r2SCAN meta-GGA run on Tm2Ni2Al [Immm] finished: elastic constant (C11) = 173 GPa, elastic constant (C12) = 72.0 GPa, elastic constant (C13) = 86.5 GPa, elastic constant (C22) = 183 GPa, elastic constant (C23) = 57.7 GPa, elastic constant (C33) = 150 GPa
HSE06 + SOC run on Cd3Te2Se [Cc] finished: undoped Seebeck coefficient (best conducting, 900 K) = -456 μV/K, undoped Seebeck coefficient (second, 900 K) = -501 μV/K, undoped Seebeck coefficient (third, 900 K) = -507 μV/K